body-centered tetragonal In(001)/tetragonal NbAs(001) was studied in r²SCAN+rVV10, where its shortest distance across equals 2.90 Å.

monoclinic NiRh2Ir [No. 12] was studied in r²SCAN, where its net magnetic moment equals 0.0 μB per atom.

Within RPBE, the (010) surface plane of monoclinic MnRuSb6 [No. 12] (slab: large) is found to have an adsorption energy of CO by RPBE of -1.29 eV.

hexagonal MoC(10-10)/trirutile ZnSb2O6(100) was studied in r²SCAN+rVV10 (remark: this method failed a lab check: work of separation), where its work of separation equals 2.14 J/m².

orthorhombic CrCoNi [No. 44] was studied in r²SCAN, where its resistivity times mean free path along worst axis equals 18.7 ×10⁻¹⁶ Ω m².

Within r²SCAN+rVV10, monoclinic Sn(SO4)F2 [No. 14] is found to have an electrons' distance to the next band at their edge of 0.65 eV, a holes' least distance to the next band, among the states near their edge of 0.00 eV, a hole mass in the lightest direction of 2.55 mₑ, a hole mass in the heaviest direction of 12.73 mₑ, a distance from the holes' edge to the other spin's of 0.00 eV and a holes' distance to the next band at their edge of 0.14 eV.

Within LDA, Mg6Y6Rh2Ag2ZnAu [P-6] (remark: doubtful: it includes the strain energy of another functional's geometry) is found to have an energy of mixing from Mg3Y3RhAgZn and Mg3Y3RhAgAu in the P-6 structure of 2.484 meV/atom.

Within rev-vdW-DF2, Sr2Bi [I4/mmm] is found to have a calculated band gap of 0.0 eV.

Ta2W4Mo3 [P4/nmm] was studied in r²SCAN, where its density equals 15.81 g/cm³, its energy above competing phases equals -2 meV/atom, its cohesive energy equals 7.30 eV/atom and its states at Fermi level equals 0.30 per eV per atom.

Within r²SCAN+U, cubic Fr2MnF6 [No. 225] is found to have a net magnetic moment of 0.3 μB per atom.

orthorhombic Mn2FeO3 [No. 72] was studied in HSE06, where its formation energy equals -1.7 eV per atom.

Within r²SCAN+rVV10, Fm-3m LaH2(111) on P-3c1 Mg4Nb2O9(0001) is found to have a shortest distance across of 2.23 Å and an interface dipole of -1.08 eV.

Within HISS, the Sc_Zr defect in hexagonal Zr2InN [No. 194] (1 in 16) is found to have a density of states within about 0.4 eV of the Fermi level of 0.305 states/eV per atom.

Sc4CuIn3 [P4/mmm] was studied in r²SCAN, where its resistivity times mean free path along worst axis equals 23.8 ×10⁻¹⁶ Ω m².

tetragonal NaCoAs [No. 129] was studied in r²SCAN, where its bulk modulus equals 48 GPa.

Within r²SCAN, orthorhombic ordered SrSn0.5Ge1.5 [No. 62] is found to have a states at Fermi level with spin-orbit coupling of 0.26 per eV per atom.

monoclinic K2YBiTe4 [No. 10] was studied in r²SCAN+rVV10, where its volume equals 36 Å³ per atom.

Within PET-MAD-S 1.6 (machine-learned potential), MgScHf2N [P4/mmm] (remark: without LO-TO splitting) is found to have a highest zone-center phonon frequency of 530 cm⁻¹.

Within r²SCAN, In2Cu2Hf2Se5S [Pm] is found to have a mean distance from Se to its 3 nearest neighbours of 2.602 Å and a mean distance from S to its 3 nearest neighbours of 2.454 Å.

a LuSi contact on 3C-SiC(001) was studied in r²SCAN, where its interface energy equals 2.07 J/m².

Co36Fe36Nb4Si4.8B19.2 glass (at.%) was studied in r²SCAN (remark: a learned potential made the glass), where its harmonic heat capacity (500 K) equals 0.487 J/(g K) and its harmonic heat capacity (600 K) equals 0.495 J/(g K).

Within r²SCAN, a statistically disordered mixed crystal of (In0.25Dy0.75)2O3 [No. 206] is found to have a mixing energy of 25.7 meV/atom, an interaction parameter of 0.342 eV per shared site, a density of 8.02 g/cm³ and a volume above Vegard's law of 0.2 %.

Within r²SCAN+rVV10, the (100) surface plane of monoclinic Sr3Pd2Sb4 [No. 12] (terminated by a half layer of Sr over Sb) is found to have a work function of 3.3 eV.

tetragonal YNi2Al2 [No. 129] was studied in r²SCAN, where its resistivity times mean free path along worst axis equals 22.4 ×10⁻¹⁶ Ω m².

The (010) surface plane of monoclinic NbVC [No. 12] (7.5 Å film) was studied in r²SCAN, where its mean distance to the nearest neighbour equals 2.041 Å, its distance between the film's outermost nuclei equals 6.061 Å and its shortest distance between two atoms equals 1.981 Å.

Within r²SCAN, monoclinic K3Hg2PtO6 [No. 12] is found to have a formation energy of -0.9 eV per atom.

orthorhombic Gd2CrTaO7 [No. 74] was studied in r²SCAN+U (remark: the magnetic order is undecided), where its largest atomic moment equals 6.85 μB, its magnetisation equals 0.86 T and its lead of parallel spins over the best other order equals -1 meV per magnetic atom.

BaCaLa2O5 [Immm] was studied in MACE-MPA-0 (machine-learned potential), where its volume equals 17 Å³ per atom.

orthorhombic La2Rh3In5 [No. 36] was studied in r²SCAN, where its states at the Fermi level equals 0.56 per eV per atom.

grossite CaAl4O7(100)/tetragonal GeO2(101) was studied in r²SCAN+rVV10, where its shortest distance across equals 1.81 Å.

Within PBEsol, monoclinic ZrSi4C4Sn [No. 8] is found to have a density of 4.497 g/cm³, a mean distance to the nearest neighbour of 1.940 Å, a lattice constant a of 10.22 Å, a lattice constant b of 3.151 Å, a lattice constant c of 8.497 Å and a β of the conventional cell of 91.81 °.

Within r²SCAN, tetragonal CaSmCuO3Cl [No. 129] (at 300 K) is found to have a frequency below which heat is carried (50%) of 99 cm-1 and a frequency below which heat is carried (90%) of 461 cm-1.